Q: What does r2SCAN give for NaIn(BF4)2 (space group P-3, no. 147)?
A: The quadrupole coupling size (In) is 5.06 MHz, the highest NQR line (In) is 0.843 MHz, the field gradient Vzz (B) is 0.051 ×10²¹ V/m², the field gradient's asymmetry (B) is 0.00, the quadrupole coupling size (B) is 0.050 MHz and the highest NQR line (B) is 0.025 MHz.

Q: What does PBEsol give for copper thiochromite (CuCr2S4) (space group I41/amd, no. 141) (-2% biaxial strain in the (001) plane)?
A: The strain normal to the (001) plane is 1.991 %.